Calculated properties

hexagonal tungsten bronze iron(III) fluoride; r²SCAN+U; volume of the conventional unit cell (48 atoms) 713.3 Å³
zinc-blende cadmium selenide (F-43m); LDA; conventional cell volume (8 atoms) 216.5 Å³; volume per atom 27.06 Å³
CsPb2InSe6 (P1); HSEsol; volume of the unit cell (Z = 1) 326.2 Å³; volume per atom 32.62 Å³
Fe2PdSb6 (Pnnm); r²SCAN+rVV10; unit cell volume 380.2 Å³; number of atoms in the cell 18
RuOF2 (C2/m); r²SCAN+rVV10; unit cell volume (Z = 4) 187.0 Å³
titanium trisulfide (P21/m); HSE06+D3; unit cell volume (8 atoms) 147.6 Å³
germanium-I; PBEsol; volume of the unit cell (8 atoms) 184.0 Å³; volume per atom 23.00 Å³
tetragonal zirconium oxysulfide (P4/nmm); PBE; unit cell volume (Z = 2) 83.32 Å³
rock-salt cadmium sulfide (Fm-3m); LDA; volume of the unit cell (Z = 4) 156.0 Å³; volume per atom 19.50 Å³
MoCrS4 (P-6m2); rVV10; unit-cell volume (6 atoms) 105.9 Å³
In4GaAlAs6 (P3m1); r²SCAN; unit cell volume (Z = 1) 318.7 Å³
CsBaP (P4/nmm); MACE-MPA-0 (machine-learned potential); volume of the conventional unit cell (6 atoms) 254.0 Å³
Ga2AlBN4 (R3m); PET-OMat-S (machine-learned potential); unit cell volume (hexagonal axes, 24 atoms) 240.5 Å³
Ca2RuRhO6 (C2/m); mBEEF; unit cell volume 225.1 Å³; number of formula units Z 2
BaSeO3 (R3m); r²SCAN; cell volume V (hexagonal axes, Z = 3) 251.5 Å³
BaZnSi (I41md); PBE; unit-cell volume (12 atoms) 321.4 Å³; volume per atom 26.78 Å³
La2LuO3 (P-3m1); PBEsol; unit cell volume 90.70 Å³; number of formula units Z 1
ScSbO3 (R-3); vdW-DF-cx; unit cell volume (hexagonal axes, Z = 6) 395.1 Å³
BiNbO4 (Cmmm); PBEsol; cell volume 168.1 Å³; number of formula units Z 2
Ge3Si3N8 (R3); PET-OMat-S (machine-learned potential); volume of the conventional unit cell (hexagonal axes) 448.4 Å³; number of formula units Z 3
Cs4CaZn3F12 (R-3m); r²SCAN; volume of the unit cell (hexagonal axes, 60 atoms) 1024 Å³
MnCoGe (Ima2); r²SCAN; unit cell volume 466.2 Å³; number of formula units Z 12
Na3MoO4Cl (P4/nmm); r²SCAN+U; unit cell volume (Z = 2) 295.0 Å³
Ti2ZrSnO8 (I-4); PBEsol; unit cell volume 255.6 Å³; number of atoms in the cell 24; volume per atom 10.65 Å³